DFT results

Task: estimate the r2SCAN result for MoPd6Cu in P4/mmm.
Answer: interband imaginary permittivity ε″ at 0.5 eV 62, interband imaginary permittivity ε″ at 0.75 eV 67, interband imaginary permittivity ε″ at 1 eV 71, interband imaginary permittivity ε″ at 1.25 eV 61, interband imaginary permittivity ε″ at 1.5 eV 61 and interband imaginary permittivity ε″ at 2 eV 40

Q: What does r2SCAN give for Hf₂TiNi₄Ge₄ in #71?
A: The interband imaginary permittivity ε″ at 0.5 eV is 52, the interband imaginary permittivity ε″ at 0.75 eV is 37, the interband imaginary permittivity ε″ at 1 eV is 33, the interband imaginary permittivity ε″ at 1.25 eV is 30, the interband imaginary permittivity ε″ at 1.5 eV is 23 and the interband imaginary permittivity ε″ at 2 eV is 22.

Task: estimate the r2SCAN result for La2In5Sn in Pbam.
Answer: interband imaginary permittivity ε″ at 0.5 eV 86, interband imaginary permittivity ε″ at 0.75 eV 37, interband imaginary permittivity ε″ at 1 eV 34, interband imaginary permittivity ε″ at 1.25 eV 34, interband imaginary permittivity ε″ at 1.5 eV 35 and interband imaginary permittivity ε″ at 2 eV 21

Q: What does r2SCAN give for Ba3GaGe3 in Imm2?
A: The interband imaginary permittivity ε″ at 0.5 eV is 22, the interband imaginary permittivity ε″ at 0.75 eV is 18, the interband imaginary permittivity ε″ at 1 eV is 13, the interband imaginary permittivity ε″ at 1.25 eV is 10, the interband imaginary permittivity ε″ at 1.5 eV is 9.4 and the interband imaginary permittivity ε″ at 2 eV is 11.

Task: estimate the r2SCAN result for Co₂IrPd in #123.
Answer: interband imaginary permittivity ε″ at 0.5 eV 61, interband imaginary permittivity ε″ at 0.75 eV 64, interband imaginary permittivity ε″ at 1 eV 59, interband imaginary permittivity ε″ at 1.25 eV 47, interband imaginary permittivity ε″ at 1.5 eV 37 and interband imaginary permittivity ε″ at 2 eV 25

Task: estimate the r2SCAN result for Sr₂Pd₅P₂ in #123.
Answer: interband imaginary permittivity ε″ at 3 eV 8.3 and interband imaginary permittivity ε″ at 5 eV 5.0

Q: What does r2SCAN give for ZnGa₆Sn in #2?
A: The interband imaginary permittivity ε″ at 0.5 eV is 122, the interband imaginary permittivity ε″ at 0.75 eV is 39, the interband imaginary permittivity ε″ at 1 eV is 26, the interband imaginary permittivity ε″ at 1.25 eV is 28, the interband imaginary permittivity ε″ at 1.5 eV is 31 and the interband imaginary permittivity ε″ at 2 eV is 33.

Q: What does r2SCAN give for Y₃PtGe₃ in #12?
A: The interband imaginary permittivity ε″ at 3 eV is 15 and the interband imaginary permittivity ε″ at 5 eV is 9.4.

Q: What does r2SCAN give for BaRh₆As₄ in #187?
A: The interband imaginary permittivity ε″ at 0.5 eV is 53, the interband imaginary permittivity ε″ at 0.75 eV is 28, the interband imaginary permittivity ε″ at 1 eV is 22, the interband imaginary permittivity ε″ at 1.25 eV is 19, the interband imaginary permittivity ε″ at 1.5 eV is 27 and the interband imaginary permittivity ε″ at 2 eV is 22.

Task: estimate the r2SCAN result for La₂Rh₃Au in #166.
Answer: interband imaginary permittivity ε″ at 3 eV 19 and interband imaginary permittivity ε″ at 5 eV 7.0

Task: estimate the r2SCAN result for Ir₂Cu₃Zn₃ in #47.
Answer: interband imaginary permittivity ε″ at 0.5 eV 34, interband imaginary permittivity ε″ at 0.75 eV 28, interband imaginary permittivity ε″ at 1 eV 20, interband imaginary permittivity ε″ at 1.25 eV 17, interband imaginary permittivity ε″ at 1.5 eV 19 and interband imaginary permittivity ε″ at 2 eV 16

Task: estimate the r2SCAN result for Y₂Ni₃Si₂ in #12.
Answer: interband imaginary permittivity ε″ at 3 eV 11 and interband imaginary permittivity ε″ at 5 eV 7.0